Computed values

Task: estimate the vdW-DF-C09 result for SnTiBa₂O₆ [Fm3̄m, cubic].
Answer: unit cell volume (Z = 4) 539.6 Å³

Q: What does MACE-MPA-0 (machine-learned potential) give for LaLu5IrSe2 [Amm2]?
A: The unit cell volume is 446.5 Å³, the number of atoms in the cell is 18 and the volume per atom is 24.81 Å³.

Q: What does DFT-PBE give for CrUB₄ [P6/mmm, hexagonal]?
A: The unit cell volume (Z = 1) is 55.44 Å³.

Task: estimate the SevenNet-l3i5 (machine-learned potential) result for Zn₄RhSc₅ [P4/mmm, tetragonal].
Answer: unit cell volume (10 atoms) 184.2 Å³

Task: estimate the PET-OMat-S (machine-learned potential) result for InGa2BP4 [P3m1].
Answer: unit cell volume (Z = 1) 158.2 Å³ and volume per atom 19.77 Å³

Q: What does DFT-PBEsol give for Co11Si5 [Pm-3m]?
A: The unit cell volume (Z = 1) is 166.1 Å³.

Q: What does DFT-PBEsol give for CdSnMg₂Se₄ [C2/m, monoclinic]?
A: The unit cell volume is 358.8 Å³ and the number of atoms in the cell is 16.

Q: What does DFT-PBEsol give for Ca2IrRh3 [R-3m]?
A: The cell volume (hexagonal axes) is 313.4 Å³, the number of formula units Z is 3 and the volume per atom is 17.41 Å³.

Q: What does r2SCAN+rVV10 give for AgCsTe₃ [C2/c, monoclinic]?
A: The cell volume is 749.4 Å³ and the number of atoms in the cell is 20.

Q: What does r2SCAN+rVV10 give for La5CuBi3 [P63/mcm]?
A: The unit cell volume is 559.6 Å³ and the number of formula units Z is 2.

Task: estimate the r2SCAN+D3(BJ)-ATM result for Au2Pt [Immm].
Answer: unit cell volume (6 atoms) 99.44 Å³ and volume per atom 16.57 Å³

Task: estimate the DFT-PBE result for rock-salt scandium monophosphide [Fm3̄m, cubic].
Answer: unit cell volume (Z = 4) 150.2 Å³ and volume per atom 18.77 Å³

Q: What does SCAN+rVV10 give for Ag₂Tl₂SeTe [P6̄m2, hexagonal]?
A: The unit cell volume is 164.1 Å³, the number of formula units Z is 1 and the volume per atom is 27.35 Å³.

Task: estimate the DFT-r2SCAN result for Ir₃Ca₂Si [P6₃/mmc, hexagonal].
Answer: unit cell volume (12 atoms) 205.3 Å³

Task: estimate the DFT-PBEsol result for Al₃In₃P₄As₂ [P3m1, trigonal].
Answer: volume of the conventional unit cell 283.7 Å³ and number of atoms in the cell 12

Task: estimate the DFT-HSE06 result for Nb2AgAuIn2 [Amm2].
Answer: unit cell volume (Z = 2) 225.1 Å³

Q: What does DFT-r2SCAN give for Cs2BiPb3 [R-3m]?
A: The unit cell volume (hexagonal axes) is 700.8 Å³ and the number of formula units Z is 3.

Task: estimate the SevenNet-0+D3(BJ) (machine-learned potential) result for ZrHf₂S₄Se₂ [P3̄m1, trigonal].
Answer: unit cell volume (9 atoms) 200.6 Å³

Task: estimate the DFT-PBEsol result for zinc-blende CdSe [F-43m].
Answer: cell volume V (Z = 4) 225.9 Å³ and volume per atom 28.23 Å³

Q: What does DFT-HSE06 give for Ag₆Au₂Fe [C2/m, monoclinic]?
A: The cell volume (18 atoms) is 312.2 Å³ and the volume per atom is 17.35 Å³.

Task: estimate the r2SCAN+D3(BJ) result for K2PdBr6 [R-3].
Answer: conventional cell volume (hexagonal axes, 27 atoms) 792.2 Å³

Task: estimate the DFT-r2SCAN result for WLuB₄ [Cmmm, orthorhombic].
Answer: unit cell volume (Z = 4) 246.2 Å³

Task: estimate the DFT-PBEsol result for AlB2-type tantalum diboride [P6/mmm, hexagonal].
Answer: volume of the unit cell 27.08 Å³, number of atoms in the cell 3 and volume per atom 9.027 Å³

Task: estimate the DFT-r2SCAN result for Rh₃TaSi [P6₃/mmc, hexagonal].
Answer: conventional cell volume 152.0 Å³ and number of formula units Z 2